Formula & Symmetry & Method & Remark & Highest zone-center phonon frequency [cm⁻¹] \\
\hline
CGe2Sn3 & I-4m2, No. 119 & r2SCAN & without LO-TO splitting & 450 \\
Au2Ba5Sr2 & P-3m1, No. 164 & PBEsol & without LO-TO splitting & 94 \\
Cu4P2Sr & R-3m, No. 166 & PET-OMat-S (machine-learned potential) & without LO-TO splitting & 299 \\
CrZnAl2 & I-4m2 & r2SCAN & doubtful: a missing or small moment may come from starting with too little spin, or none; without LO-TO splitting & 360 \\